Calculated properties

PET-MAD-S 1.6 (machine-learned potential) gives PdPtBr6 (R-3) a lowest optical phonon at the zone centre (negative if imaginary) of 66.96 cm⁻¹.

r2SCAN meta-GGA predicts that Ni4Ir2GaSi (P-4m2) has a states at the Fermi level per eV per atom of its element (Ni 3d) of 1.18, a states at the Fermi level per eV per atom of its element (Ir 5d) of 0.80, a states at the Fermi level per eV per atom of its element (Ga 4s) of 0.029, a states at the Fermi level per eV per atom of its element (Ga 4p) of 0.18 and a states at the Fermi level per eV per atom of its element (Si 3p) of 0.17.

r2SCAN+rVV10 and r2SCAN gives Cd2Zn2Te3Se (C2) an elastic constant (C44) of 26.0 GPa, an elastic constant (C55) of 16.7 GPa, an elastic constant (C66) of 26.6 GPa, an elastic constant (C15) of -7.9 GPa, an elastic constant (C25) of 0.2 GPa and an elastic constant (C35) of 6.8 GPa.

r2SCAN+D3(BJ) predicts that an isolated sheet of SiSe2 (P-4m2) (layer count 3) has a surface electron affinity of 3.7 eV.

r2SCAN meta-GGA gives Nb12MoIn3 (Pmmm) a states at the Fermi level per eV per atom of its element (Nb 4d) of 1.08, a states at the Fermi level per eV per atom of its element (Mo 4d) of 0.45, a states at the Fermi level per eV per atom of its element (In 5s) of 0.024 and a states at the Fermi level per eV per atom of its element (In 5p) of 0.27.

r2SCAN meta-GGA gives Zr6IrZn3 (P21/m) a calculated band gap of 0.0 eV.

r2SCAN with HSE06 band edges gives Al on Si's site in KBaYSi2O7 (P21/c) (site 4e at 0.33 0.73 0.38) an emission width at 300 K (electron capture at charge 0) of 0.59 eV.

r2SCAN meta-GGA gives PrMg3 (Fm-3m) an electron phonon coupling lambda of 0.31, a three lowest branches share of lambda of 60 %, a superconducting temperature without 4f moments of 0.00 K, a superconducting temperature anisotropic without 4f moments of 0.00 K, a Sommerfeld coefficient with phonon enhancement of 5.6 mJ/(K² mol of formula units) and a states of both spins at Fermi level of 0.45 per eV per atom.

PBEsol+D3(BJ) gives RbAgSiBr6 (P312) (remark: doubtful) a hole mass (harmonic mean over directions) of 2.635 m_e.

r2SCAN meta-GGA predicts that VO (C2/m) has a bulk modulus of 176 GPa.

r2SCAN+rVV10 gives 8H polytype of CdI2 (P3m1) an energy above hull of 0.0 meV/atom, a cohesive energy of 2.12 eV/atom, a density of 5.65 g/cm³ and a formation energy with spin-orbit coupling of -0.696 eV/atom. In the lab, CdI2 (hexagonal) shows a formation enthalpy of -203.3 kJ/mol (298 K). In the lab, CdI2 (phase not stated) shows a cohesive energy of 1.82 eV per atom (heats of formation). In the lab, CdI2 (α) shows a density of 5.67 g/cm³.

r2SCAN+rVV10 gives an orthorhombic YCrO3(001)/orthorhombic LaCrO3(100) stack a work of separation of 3.69 J/m², a shortest distance across of 1.96 Å and an interface dipole of 0.130 eV.